DFT results

BaSrMgS2Br2 (Cmcm) was studied in GGA-PBEsol, where its unit cell volume (Z = 4) equals 765.6 Å³.
TiSeF8 (P2_1/c) was studied in r2SCAN+rVV10, where its unit cell volume (Z = 4) equals 518.0 Å³.
Within r2SCAN meta-GGA, Sc3Al (P6_3/mmc) is found to have a unit cell volume (Z = 2) of 174.0 Å³.
Within r2SCAN meta-GGA, ZnTa2N4 (P4_122) is found to have a unit cell volume of 332.4 Å³ and a number of atoms in the cell of 28.